Computed values

1. Na2SrNpBr8 (P2/m): r2SCAN+rVV10 modulus of the Np atomic spin moment with SO coupling 2.83 Bohr magnetons, net spin magnetisation including spin-orbit coupling 2.88 μB per formula unit
2. K₂SrHgF₈ (P2/m): r2SCAN modulus of the Hg atomic spin moment with SO coupling 0.51 Bohr magnetons, net spin magnetisation including spin-orbit coupling 1.95 μB per formula unit